When CSi$_{2}$ [Cm] is calculated with PBEsol, the volume of the unit cell (24 atoms) is 312.4 Å³. When LiGeSbSe$_{3}$ [Pmn2$_{1}$] is calculated with r2SCAN+rVV10, the volume of the unit cell (Z = 2) is 274.3 Å³ and the volume per atom is 22.86 Å³.